DFT results

## rubidium potassium bromide RbK2Br3 (P-3m1, No. 164)
r2SCAN+rVV10 results
electron density of states mass: 0.38 m_e
effective density of conduction states at 300 K: 5.9e+18 per cm³
distance to the next conduction band: 1.33 eV
hole mass: 3.3 m_e
hole density of states mass: 5.3 m_e
effective density of valence states at 300 K: 3.1e+20 per cm³

## bismuth gallium oxide BiGaO3 (R3c, No. 161), free holes
HSE06+SOC results
highest power factor over relaxation time (300 K): 32 ×10¹⁰ W/(m K² s)
highest power factor over relaxation time (600 K): 55 ×10¹⁰ W/(m K² s)
highest power factor over relaxation time (900 K): 61 ×10¹⁰ W/(m K² s)